Formula	Symmetry	System	Functional	Vacuum work function [eV]
Sc2B3C	Imm2	(110) surface	DFT-r2SCAN	3.69